First-principles data

## La3Rh9B2Ge [P-3m1], neutral B self-interstitial (B_i), 30-atom cell, from the pure elements
r2SCAN results
formation energy E_f: 0.37 eV

## Ag2VO2(AsO4) [P-1], neutral Ag vacancy defect (Va_Ag), site 2i at 0.11 0.39 0.21, Ag-rich
r2SCAN results
formation energy E_f: 1.13 eV

## PbRuTeO6 [P312], neutral Pb self-interstitial (Pb_i), 27-atom cell, from the pure elements
MACE-MPA-0 (machine-learned potential) results
formation energy E_f: 0.71 eV

## TiN3Cl3 [P-1], neutral Cl vacancy (site 2 of 3), 28-atom cell, from the pure elements
r2SCAN+D3(BJ) results
formation energy E_f: 2.31 eV

## TiMn2S6, neutral S vacancy defect (Vac_S) (next to 3 Mn) in a sheet, 27-atom cell, from the pure elements
PBEsol results
formation energy E_f: 1.53 eV

## K2PbSSe [P-1], neutral S vacancy, 30-atom cell, from the pure elements
HSE06 results
formation energy E_f: 2.39 eV

## diiron trioxide (Fe2O3) [Ia-3], neutral O vacancy defect (Vac_O), O-rich
r2SCAN+U results
formation energy E_f: 3.52 eV

## bismuthinite (bismuth sulphide), neutral S vacancy defect (Vac_S), S-rich
r2SCAN+rVV10 results
formation energy E_f: 1.89 eV

## AuAg2GeSe4 [I-4], neutral He in an interstitial position (He_i), 32-atom cell, from the pure elements
PBEsol results
formation energy E_f: 0.61 eV

## Au4In3SnSb4 [Cm], neutral In vacancy defect (Vac_In) (next to 4 Au, 3 Sb and 3 Sn), 36-atom cell, from the pure elements
r2SCAN results
formation energy E_f: 0.17 eV

## Ag7Cu2 [C2/m], neutral Ag vacancy defect (Vac_Ag) (site 4 of 4), 27-atom cell, Cu-rich
HSE06 results
remark: doubtful: it includes the strain energy of another functional's geometry
formation energy E_f: 0.90 eV

## B2 PdCu [Pm-3m], neutral Pd vacancy, Pd-rich
r2SCAN results
formation energy E_f: 1.35 eV